Simulation summary

Ca12PdV7O32 (P1, no. 1)
functional: r2SCAN meta-GGA
remark: the magnetic order is undecided
maximum magnetic moment on an individual atom: 0.25 μB
magnetization: 0.02 T
E(lowest non-FM order) − E(FM): 0.0 meV per magnetic atom

MgYCu2 (P63/mmc, no. 194), under 10 GPa pressure
functional: SevenNet-0 (machine-learned potential)
average volume per atom: 17.0 Å3/atom